We ran r²SCAN+rVV10 on BaHfN2(001)/ruthenium diselenide (100) and found that its work of separation W_sep is 0.64 J/m2, its shortest nearest-neighbour distance across the interface is 3.28 Å and its interface dipole potential is -2.08 eV.
We ran r²SCAN+rVV10 on lead sulfide (100)/SrIn2P2(0001), coincidence cell 3 and found that its work of separation W_sep is 0.905 J/m2, its shortest nearest-neighbour distance across the interface is 2.48 Å and its interface dipole potential is -0.378 eV.
When Fm-3m Li2S(111) on I4/mmm Pr2O2Te(101) is calculated with r²SCAN+rVV10, the work of separation W_sep is 1.09 J/m2, the shortest nearest-neighbour distance across the interface is 1.83 Å and the interface dipole potential is 0.538 eV.
We ran r²SCAN+rVV10 on nickel(001) on tantalum(V) nitride (110) (pseudobrookite structure) (remark: this method failed its lab check) and found that its work of separation W_sep is 2.46 J/m2, its work of adhesion Wad (at most 2γ_metal) is 2.46 J/m2 and its Young's contact angle is 99 degrees.
We ran r²SCAN+rVV10 on P-3m1 BaMg2As2(0001) on P4/nmm TmOI(001) and found that its work of separation W_sep is 0.279 J/m2, its shortest nearest-neighbour distance across the interface is 3.23 Å and its interface dipole potential is 0.572 eV.
When vanadium dihydride (111)/titanium monoxide (001) is calculated with r²SCAN+rVV10, the work of separation W_sep is 1.96 J/m2, the shortest nearest-neighbour distance across the interface is 1.82 Å and the interfacial contact potential is 1.67 eV.
When I-42d CuAlSe2(110) on F-43m ScNiBi(110) is calculated with r²SCAN+rVV10, the work of separation W_sep is 1.11 J/m2, the shortest nearest-neighbour distance across the interface is 2.33 Å and the interface dipole potential is 0.82 eV.
When iron(100)/tungsten mononitride (10-12) is calculated with r²SCAN+rVV10, the work of separation W_sep is 4.93 J/m2, the shortest nearest-neighbour distance across the interface is 2.21 Å and the interfacial contact potential is -0.545 eV.
We ran r²SCAN+rVV10 on Pm-3m MgAg(110) on Pa-3 CuS2(110) and found that its work of separation W_sep is 2.26 J/m2, its shortest nearest-neighbour distance across the interface is 2.34 Å and its interfacial contact potential is -1.35 eV.
We ran r²SCAN+rVV10 on magnesium carbonate (10-14)/barium hydride iodide (001) and found that its work of separation W_sep is 0.282 J/m2, its shortest nearest-neighbour distance across the interface is 3.13 Å and its interface dipole potential is 0.129 eV.
We ran r²SCAN+rVV10 on silver(111) on Nb-terminated Nb2AlC(0001) (211 MAX structure) and found that its work of separation W_sep is 3.25 J/m2, its work of adhesion Wad (at most 2γ_metal) is 2.48 J/m2, its Young's contact angle is 0 degrees and its interlayer distance at the interface is 2.49 Å.
We ran r²SCAN+rVV10 on bismuth selenide (0001)/lead selenide (111) and found that its work of separation W_sep is 0.376 J/m2 and its shortest nearest-neighbour distance across the interface is 3.34 Å.
When hafnium disulfide (0001)/Li2AgSb(110) is calculated with r²SCAN+rVV10, the work of separation W_sep is 0.63 J/m2, the shortest nearest-neighbour distance across the interface is 2.44 Å and the interface dipole potential is 1.07 eV.
We ran r²SCAN+rVV10 on Fm-3m ZrN(100) on Fm-3m ScB12(100) and found that its work of separation W_sep is 2.65 J/m2, its shortest nearest-neighbour distance across the interface is 1.57 Å and its interfacial contact potential is -2.90 eV.
We ran r²SCAN+rVV10 on selenium(10-10)/bismuth oxyfluoride (001) and found that its work of separation W_sep is 0.30 J/m2, its shortest nearest-neighbour distance across the interface is 2.83 Å and its interface dipole potential is -0.16 eV.
We ran r²SCAN+rVV10 on SrMg(110)/InGaN2(100) [wurtzite (11-20)] (remark: this method failed a lab check: work of separation) and found that its work of separation W_sep is 2.03 J/m2.
When potassium(110) on TiAl-terminated Ti3AlN(001) (antiperovskite structure) is calculated with r²SCAN+rVV10, the work of separation W_sep is 0.78 J/m2, the work of adhesion Wad (at most 2γ_metal) is 0.26 J/m2, the Young's contact angle is 0 degrees and the interlayer distance at the interface is 3.22 Å.
When Ba2ZrS4(001)/lutetium oxide (100) is calculated with r²SCAN+rVV10, the work of separation W_sep is 1.36 J/m2, the shortest nearest-neighbour distance across the interface is 2.29 Å and the interface dipole potential is 0.48 eV.
We ran r²SCAN+rVV10 on Ti3InN(100)/body-centered cubic tungsten(100) and found that its work of separation W_sep is 5.21 J/m2, its shortest nearest-neighbour distance across the interface is 2.10 Å and its interfacial contact potential is -0.707 eV.
When zirconium germanate (103)/hexagonal boron nitride (0001) is calculated with r²SCAN+rVV10, the work of separation W_sep is 0.420 J/m2, the shortest nearest-neighbour distance across the interface is 1.59 Å and the interface dipole potential is -0.449 eV.
When zirconium silicon sulfide (001)/titanium diboride (0001) is calculated with r²SCAN+rVV10, the work of separation W_sep is 3.43 J/m2, the shortest nearest-neighbour distance across the interface is 2.39 Å and the interfacial contact potential is 0.02 eV.
When Pnnm CuSe2(101) on P4/nmm LaSF(001) is calculated with r²SCAN+rVV10 (remark: this method failed a lab check: work of separation), the work of separation W_sep is 0.381 J/m2.
When rhenium(0001) on yttrium orthosilicate (001) (X2 oxyorthosilicate structure) is calculated with r²SCAN+rVV10 (remark: this method failed a lab check: a work of adhesion's change between two substrates), the work of separation W_sep is 1.26 J/m2, the work of adhesion Wad (at most 2γ_metal) is 1.26 J/m2 and the Young's contact angle is 127 degrees.
When copper monotelluride (001)/hafnium monosilicide (001) is calculated with r²SCAN+rVV10, the work of separation W_sep is 1.67 J/m2, the shortest nearest-neighbour distance across the interface is 2.56 Å and the interfacial contact potential is 0.96 eV.
When cuprous chromite (1-102)/cubic strontium zirconate (100) is calculated with r²SCAN+rVV10, the work of separation W_sep is 1.95 J/m2, the shortest nearest-neighbour distance across the interface is 2.05 Å and the interface dipole potential is 1.75 eV.
When P4/mmm MnPt(110) on Cmcm SrSn(010) is calculated with r²SCAN+rVV10, the work of separation W_sep is 1.60 J/m2, the shortest nearest-neighbour distance across the interface is 2.71 Å and the interfacial contact potential is 2.41 eV.
We ran r²SCAN+rVV10 on BBO(11-20)/indium monoselenide (0001) (P63/mmc) and found that its work of separation W_sep is 0.28 J/m2, its shortest nearest-neighbour distance across the interface is 2.97 Å and its interface dipole potential is -0.48 eV.
When iron(111)/aluminum diboride (0001) is calculated with r²SCAN+rVV10, the work of separation W_sep is 3.73 J/m2, the shortest nearest-neighbour distance across the interface is 2.35 Å and the interfacial contact potential is -0.164 eV.
When zinc-blende boron nitride (110)/bismuth sulfide (100) is calculated with r²SCAN+rVV10, the work of separation W_sep is 0.44 J/m2, the shortest nearest-neighbour distance across the interface is 2.07 Å and the interface dipole potential is 0.82 eV.
We ran r²SCAN+rVV10 on palladium(001) on yttrium orthovanadate (110) (zircon structure) (remark: this method failed a lab check: a work of adhesion's change between two substrates) and found that its work of separation W_sep is 1.01 J/m2, its work of adhesion Wad (at most 2γ_metal) is 1.01 J/m2 and its Young's contact angle is 121 degrees.
We ran r²SCAN+rVV10 on InGaP2(112) [zincblende (110)]/copper indium sulfide (110), coincidence cell 2 and found that its work of separation W_sep is 1.55 J/m2, its shortest nearest-neighbour distance across the interface is 2.23 Å and its interface dipole potential is -0.145 eV.
When Co2MnGe(110)/strontium titanate (110) is calculated with r²SCAN+rVV10 (remark: this method failed a lab check: work of separation), the work of separation W_sep is 1.34 J/m2.